{"formula": "W0.5Mo0.5", "sg": "Im-3m", "case": "random substitutional alloy", "xc": "r²SCAN", "V/N [Å³/atom]": 15.8}
{"formula": "orthorhombic iron disilicide", "xc": "r²SCAN", "longitudinal acoustic velocity (v_L) [km s⁻¹]": 8.75, "v_T [km s⁻¹]": 5.40, "Debye temperature θ_D [K]": 770, "measured": "Debye temperature = 613 K (calorimetric)"}